Computed values

When a (02-21)-oriented AlPO$_4$-31 surface (terminated by half a plane of O, with O, half a plane of O and O beneath) is calculated with r²SCAN, the vertical relaxation of surface oxygen (negative towards the centre of the slab) is -0.47 Å. When a (10-10)-oriented D019 MoCo$_3$ surface [#194] (terminated by 2 Co, with MoCo beneath) is calculated with r²SCAN, the vertical relaxation of surface cobalt (negative towards the centre of the slab) is -0.02 Å.